{"formula": "cubic lithium antimonide", "case": "+1% uniaxial strain along [111]", "xc": "PET-MAD-S 1.6 (machine-learned potential)", "energy relative to the unstrained cell [meV/atom]": 0.527, "uniaxial stress, positive in tension [GPa]": 0.926}
{"formula": "rock-salt barium selenide", "case": "+0.75% biaxial strain in the (001) plane", "xc": "PET-MAD-S 1.6+D3(BJ) (machine-learned potential)", "energy relative to the unstrained cell [meV/atom]": 1.330, "mean in-plane stress, positive in tension [GPa]": 0.759}
{"formula": "BaSe3 (barium triselenide)", "sg": "P-421m, #113", "case": "+1.5% biaxial strain in the (001) plane", "xc": "PET-OMAD-S (machine-learned potential)", "energy relative to the unstrained cell [meV/atom]": 2.744, "mean in-plane stress, positive in tension [GPa]": 1.059}
{"formula": "ordered WS1.25Se0.75", "sg": "Pm, #6", "case": "-0.5% biaxial strain in the (001) plane", "xc": "PET-OMAD-S+D3(BJ) (machine-learned potential)", "energy relative to the unstrained cell [meV/atom]": 0.823, "mean in-plane stress, positive in tension [GPa]": -1.518}
{"formula": "B6P (boron subphosphide)", "sg": "R-3m, #166", "case": "+2.4% biaxial strain in the (0001) plane, other dimensions held", "xc": "PET-OMat-S (machine-learned potential)", "energy relative to the unstrained cell [meV/atom]": 16.36, "mean in-plane stress, positive in tension [GPa]": 11.84}
{"formula": "CuAu-ordered Ga2PAs", "sg": "P-4m2", "case": "-3% biaxial strain in the (001) plane, other dimensions held", "xc": "GFN1-xTB (tight binding)", "energy relative to the unstrained cell [meV/atom]": 19.89, "mean in-plane stress, positive in tension [GPa]": -4.927}
{"formula": "CuGaO2 (copper gallium oxide)", "sg": "R3m, #160", "case": "+2.25% uniaxial strain along [11-20]", "xc": "MACE-MPA-0 (machine-learned potential)", "energy relative to the unstrained cell [meV/atom]": 1.878, "uniaxial stress, positive in tension [GPa]": 2.182}
{"formula": "α-calcium fluoride", "case": "+3% biaxial strain in the (001) plane", "xc": "PET-OMat-S (machine-learned potential)", "energy relative to the unstrained cell [meV/atom]": 13.06, "mean in-plane stress, positive in tension [GPa]": 4.787}
{"formula": "fluorite-type PtSn2", "sg": "Fm-3m, #225", "case": "-3% uniaxial strain along [111]", "xc": "MACE-MPA-0 (machine-learned potential)", "energy relative to the unstrained cell [meV/atom]": 3.108, "uniaxial stress, positive in tension [GPa]": -1.403}
{"formula": "MgHgZnTe3", "sg": "P3m1, #156", "case": "-4.5% biaxial strain in the (0001) plane", "xc": "LDA", "energy relative to the unstrained cell [meV/atom]": 33.37, "mean in-plane stress, positive in tension [GPa]": -3.956}
{"formula": "CaC2 (calcium carbide)", "sg": "I4/mmm, #139", "case": "+2.4% biaxial strain in the (100) plane", "xc": "PBEsol", "energy relative to the unstrained cell [meV/atom]": 8.803, "mean in-plane stress, positive in tension [GPa]": 3.881}
{"formula": "B2AsSb", "sg": "P-4m2, #115", "case": "-0.75% biaxial strain in the (001) plane", "xc": "PET-OMAD-S+D3(BJ) (machine-learned potential)", "energy relative to the unstrained cell [meV/atom]": 1.224, "mean in-plane stress, positive in tension [GPa]": -1.740}
{"formula": "antifluorite sodium selenide", "case": "+1% biaxial strain in the (111) plane", "xc": "PBE+D3(BJ)", "energy relative to the unstrained cell [meV/atom]": 0.458, "mean in-plane stress, positive in tension [GPa]": 0.531}
{"formula": "fluorite-type CoSi2", "sg": "Fm-3m", "case": "-3% uniaxial strain along [001], other dimensions held", "xc": "PET-OMat-S (machine-learned potential)", "energy relative to the unstrained cell [meV/atom]": 11.40, "uniaxial stress, positive in tension [GPa]": -9.613}
{"formula": "ZrMoN2", "sg": "P-3m1, #164", "case": "-4.5% biaxial strain in the (0001) plane", "xc": "PET-OMAD-S (machine-learned potential)", "energy relative to the unstrained cell [meV/atom]": 78.68, "mean in-plane stress, positive in tension [GPa]": -29.54}
{"formula": "rutile hafnium oxide", "case": "+3.6% uniaxial strain along [100], other dimensions held", "xc": "PBE", "energy relative to the unstrained cell [meV/atom]": 12.81, "uniaxial stress, positive in tension [GPa]": 8.910}
{"formula": "ceria (CeO2)", "case": "-1% uniaxial strain along [111]", "xc": "SevenNet-0 (machine-learned potential)", "energy relative to the unstrained cell [meV/atom]": 0.520, "uniaxial stress, positive in tension [GPa]": -1.220}
{"formula": "fcc iridium", "sg": "Fm-3m, #225", "case": "+1.2% uniaxial strain along [001]", "xc": "MEAM (force field)", "energy relative to the unstrained cell [meV/atom]": 2.818, "uniaxial stress, positive in tension [GPa]": 5.333}
{"formula": "alpha-Ti", "sg": "P63/mmc", "case": "+1.5% biaxial strain in the (0001) plane", "xc": "MEAM (force field)", "energy relative to the unstrained cell [meV/atom]": 4.861, "mean in-plane stress, positive in tension [GPa]": 2.900}
{"formula": "Mg3ZnO4", "sg": "Pm-3m", "case": "-3% biaxial strain in the (001) plane, other dimensions held", "xc": "PET-MAD-S 1.6 (machine-learned potential)", "energy relative to the unstrained cell [meV/atom]": 22.75, "mean in-plane stress, positive in tension [GPa]": -14.22}
{"formula": "rock-salt scandium monosulfide", "case": "+3% biaxial strain in the (111) plane, other dimensions held", "xc": "PET-MAD-S 1.6 (machine-learned potential)", "energy relative to the unstrained cell [meV/atom]": 21.87, "mean in-plane stress, positive in tension [GPa]": 6.171}
{"formula": "Ni3Ga2Sn2", "sg": "Cm, #8", "case": "+2% uniaxial strain along [100], other dimensions held", "xc": "MACE-MPA-0 (machine-learned potential)", "energy relative to the unstrained cell [meV/atom]": 2.686, "uniaxial stress, positive in tension [GPa]": 2.557}
{"formula": "nickeline (nickel arsenide)", "sg": "P63/mmc, #194", "case": "+2% biaxial strain in the (11-20) plane", "xc": "PET-OMat-S (machine-learned potential)", "energy relative to the unstrained cell [meV/atom]": 5.490, "mean in-plane stress, positive in tension [GPa]": 2.925}
{"formula": "hexagonal zinc telluride", "sg": "P63mc, #186", "case": "-3.6% biaxial strain in the (0001) plane", "xc": "Stillinger-Weber (force field)", "energy relative to the unstrained cell [meV/atom]": 22.81, "mean in-plane stress, positive in tension [GPa]": -4.162}